DFT results

1. monoclinic IGZO (P2/m, #10), complex formed by a Zn vacancy and a Ga-on-Zn antisite defect (V(Zn)–Ga(Zn)), an ordered alloy: DFT-r2SCAN metastable (+1/0) charge transition level above the VBM -0.33 eV, metastable acceptor ionization energy (0/-1) 0.12 eV